Calculations on Na5HF4 [R-3m] with HSE06 hybrid DFT yield a theoretical bandgap energy of 4.84 eV.
With HSE06 hybrid DFT, we obtain for Zr2PtPdAl2 [Amm2] a theoretical bandgap energy of 0.00 eV.
With HSE06 hybrid DFT, we obtain for ordered SnTe0.5Se0.5 [P2_1] a theoretical bandgap energy of 0.98 eV.
Calculations on NiPtAg2O4 [P2/m] (-3% uniaxial strain along [010]) with HSE06 hybrid DFT yield a theoretical bandgap energy of 1.83 eV.
Calculations on Mg2Ga2S5 [P-3m1] with HSE06 hybrid DFT yield a theoretical bandgap energy of 2.37 eV.
Calculations on Al3N2As [I-4m2] (+0.75% biaxial strain in the (001) plane) with HSE06 hybrid DFT yield a theoretical bandgap energy of 0.39 eV.
Calculations on the (10-10) surface of Ca4Zn3Sn [R-3m] (6.0 Å film) with HSE06 hybrid DFT yield a theoretical bandgap energy of 0.00 eV.
Calculations on LiHg2TlSe4 [I-42m] with HISS yield a theoretical bandgap energy of 1.18 eV.
Calculations on ordered CuGa0.5Al0.5S2 [I-4] with HSE06 hybrid DFT yield a theoretical bandgap energy of 2.61 eV.
With r2SCAN+rVV10, we obtain for K2CaZn2Se4 [C2/m] a theoretical bandgap energy of 2.25 eV.
With HSE06 hybrid DFT, we obtain for GaS [P-6m2] a theoretical bandgap energy of 2.40 eV. In experiments on GaS (P63/mmc), the band gap is 2.5 eV.
Calculations on Mg4In4Sn5 [I4/m] with HSE06 hybrid DFT yield a theoretical bandgap energy of 0.00 eV.